DFT results

LDA predicts that zinc-blende CdS [F-43m] (+2% uniaxial strain along [110], other dimensions held) has a calculated band gap of 0.73 eV. When unstrained CdS (sphalerite, F-43m) is measured, the band gap is 2.42 eV (298 K).